r2SCAN + spin-orbit coupling gives holes in SrPt4As6 in C2/c, #15 (remark: The undoped crystal's own electrons and holes change the coefficient by 10 μV/K or more up to 10¹⁹ per cm³ at 600 K and up to 10²⁰ at 900 K, and the second set's often at heavier doping and lower temperature too. Those values, of which some even have their sign reversed, hang on the gap, and on giving electrons and holes the same relaxation time. r2SCAN usually makes a gap too narrow. HSE06 gives these bands a gap of 0.49 eV) a Seebeck coefficient at room temperature and a carrier concentration of 1e+18 cm⁻³ of 510 μV K⁻¹, a Seebeck coefficient at room temperature and a carrier concentration of 1e+19 cm⁻³ of 320 μV K⁻¹, a Seebeck coefficient at room temperature and a carrier concentration of 1e+20 cm⁻³ of 160 μV K⁻¹ and a Seebeck coefficient at room temperature and a carrier concentration of 1e+21 cm⁻³ of 38 μV K⁻¹.

HSE06 + spin-orbit coupling predicts that negative charge carriers (e⁻) in Al2Se2S in Imm2, #44 has a Seebeck coefficient at room temperature and a carrier concentration of 1e+18 cm⁻³ of -392 μV K⁻¹, a Seebeck coefficient at room temperature and a carrier concentration of 1e+19 cm⁻³ of -208 μV K⁻¹, a Seebeck coefficient at room temperature and a carrier concentration of 1e+20 cm⁻³ of -97 μV K⁻¹ and a Seebeck coefficient at room temperature and a carrier concentration of 1e+21 cm⁻³ of -32 μV K⁻¹.

r2SCAN + spin-orbit coupling predicts that electrons in Sb8Se3S9 in P-1 has a Seebeck coefficient at room temperature and a carrier concentration of 1e+18 cm⁻³ of -526 μV K⁻¹, a Seebeck coefficient at room temperature and a carrier concentration of 1e+19 cm⁻³ of -330 μV K⁻¹, a Seebeck coefficient at room temperature and a carrier concentration of 1e+20 cm⁻³ of -145 μV K⁻¹ and a Seebeck coefficient at room temperature and a carrier concentration of 1e+21 cm⁻³ of -16 μV K⁻¹.

r2SCAN + spin-orbit coupling gives negative charge carriers (e⁻) in MgIn2Te2Se2 in C2, #5 a Seebeck coefficient at room temperature and a carrier concentration of 1e+18 cm⁻³ of -281 μV K⁻¹, a Seebeck coefficient at room temperature and a carrier concentration of 1e+19 cm⁻³ of -113 μV K⁻¹ and a Seebeck coefficient at room temperature and a carrier concentration of 1e+20 cm⁻³ of -45 μV K⁻¹.